Simulation summary

r2SCAN gives orthorhombic Pr3Au6Sn5 in Pmmn an electronic density of states at the Fermi level N(E_F) of 0.35 per eV per atom.
r2SCAN gives La12ZrCo7 in R-3 an electronic density of states at the Fermi level N(E_F) of 0.99 per eV per atom.
r2SCAN gives orthorhombic Sc7Ir2S2 in Imm2 an electronic density of states at the Fermi level N(E_F) of 0.51 per eV per atom.
r2SCAN predicts that tetragonal SrPtSnGe2 in I4mm has an electronic density of states at the Fermi level N(E_F) of 0.34 per eV per atom.
r2SCAN predicts that orthorhombic PdAg in Pmmn has an electronic density of states at the Fermi level N(E_F) of 0.36 per eV per atom.
r²SCAN+rVV10 predicts that orthorhombic Ag2SnTe3 in Imm2 has an electronic density of states at the Fermi level N(E_F) of 0.089 per eV per atom.
r2SCAN gives monoclinic Ag5AsSe6 in C2/m an electronic density of states at the Fermi level N(E_F) of 0.52 per eV per atom.
r2SCAN gives cubic Mo6AlSi in Pm-3 an electronic density of states at the Fermi level N(E_F) of 0.48 per eV per atom.